Calculated properties

[r2SCAN+rVV10] PaBiTe4 in P2/m: V/N = 37.6 Å^3/atom